Calculations on orthorhombic KRbZnSe2 (Ima2, #46) with GGA-PBEsol yield a unit cell volume (Z = 4) of 602.7 Å³.

Calculations on tetragonal GaTh3N5 (P4/ncc, #130) with r2SCANh yield a unit cell volume of 538.2 Å³ and a number of atoms in the cell of 36.